Computed values

Calculations on GeSb2Se2Te2 in Imm2, No. 44 with PET-OMat-S (machine-learned potential) yield a cell volume V of 427.6 Å³ and a number of formula units Z of 2.

Calculations on Y4Sb3Bi in Pmmm with PET-OMat-S (machine-learned potential) yield a volume of the unit cell of 242.9 Å³ and a number of formula units Z of 1.

With SevenNet-l3i5 (machine-learned potential), we obtain for K2TaNbO6 in Pmm2, No. 25 a unit cell volume of 133.8 Å³, a number of formula units Z of 1 and a volume per atom of 13.38 Å³.

Calculations on Gd7Ni2Te2 in Imm2 with r2SCAN+rVV10 yield a volume of the unit cell (22 atoms) of 592.2 Å³.